Calculated properties

Task: estimate the MACE-MPA-0 (machine-learned potential) result for CsCl-type AlCo.
Answer: unit cell volume 23.16 Å³ and number of atoms in the cell 2

Q: What does PBEsol give for ScAgGe2 [P4/nmm]?
A: The conventional cell volume (8 atoms) is 140.5 Å³ and the volume per atom is 17.56 Å³.

Q: What does LDA give for Al2GaAs3 [R3]?
A: The unit cell volume (hexagonal axes, 36 atoms) is 804.9 Å³.

Q: What does PBEsol give for NiSi2 [Fm-3m]?
A: The unit cell volume is 156.6 Å³ and the number of formula units Z is 4.

Task: estimate the r²SCAN result for CsKSe [P4/nmm].
Answer: cell volume (Z = 2) 240.4 Å³

Task: estimate the r²SCAN result for Ce2TaReN6 [P21/c].
Answer: unit cell volume (Z = 2) 244.8 Å³

Task: estimate the PBEsol result for NbPSe [C2/m].
Answer: unit cell volume (Z = 4) 204.4 Å³

Q: What does HSE06 give for ordered LaIn0.5Ga0.5 [P4/mmm]?
A: The unit cell volume is 115.2 Å³ and the number of atoms in the cell is 4.

Q: What does PBEsol give for MgAlGaHfO6 [R3]?
A: The unit-cell volume (hexagonal axes) is 303.4 Å³ and the number of formula units Z is 3.

Q: What does r²SCAN give for MnScN2 [P4/nmm]?
A: The cell volume V is 82.80 Å³, the number of atoms in the cell is 8 and the volume per atom is 10.35 Å³.

Q: What does PBEsol give for silver indium diselenide [P3m1]?
A: The unit cell volume is 110.3 Å³ and the number of formula units Z is 1.

Q: What does WC give for NaCuBrI [P3m1]?
A: The volume of the unit cell (4 atoms) is 123.1 Å³ and the volume per atom is 30.77 Å³.

Task: estimate the r2SCAN+SOC result for Sc4Mo4Sn3Ge [I4mm].
Answer: unit-cell volume 470.0 Å³ and number of formula units Z 2

Q: What does r2SCAN+rVV10 give for Cs2SrCdBiAs [Pmc2_1]?
A: The unit cell volume is 426.5 Å³ and the number of formula units Z is 2.

Q: What does optB86b-vdW give for CrB-type YGe?
A: The cell volume V is 179.4 Å³ and the number of atoms in the cell is 8.

Q: What does r2SCAN+rVV10 give for ordered Hf0.5Ti0.5O2 [Pmmn]?
A: The unit-cell volume (12 atoms) is 124.3 Å³.

Task: estimate the r²SCAN result for Tl2PbNpF8 [I-4m2].
Answer: unit cell volume 432.2 Å³ and number of formula units Z 2

Q: What does MACE-MPA-0+D3(BJ) (machine-learned potential) give for Cd2Hg4Se5S [P1]?
A: The conventional cell volume (12 atoms) is 345.7 Å³ and the volume per atom is 28.81 Å³.

Task: estimate the r²SCAN result for YRu2GeC [Cmcm].
Answer: cell volume (20 atoms) 311.0 Å³

Q: What does r2SCAN+U give for Tl2MgCrF6 [I4/mmm]?
A: The volume of the conventional unit cell is 285.8 Å³ and the number of formula units Z is 2.

Task: estimate the PET-OMAD-S (machine-learned potential) result for B8P2As2BiSb3 [Pm].
Answer: cell volume (Z = 1) 246.0 Å³

Q: What does PBEsol give for Ir2Ge3 [C2/c]?
A: The unit cell volume is 347.6 Å³ and the number of atoms in the cell is 20.

Q: What does r²SCAN give for NaLaRuH6 [F-43m]?
A: The unit cell volume (36 atoms) is 387.8 Å³.

Q: What does r2SCAN+U give for perovskite LaNiO3 [R-3c]?
A: The conventional cell volume (hexagonal axes) is 341.7 Å³ and the number of formula units Z is 6.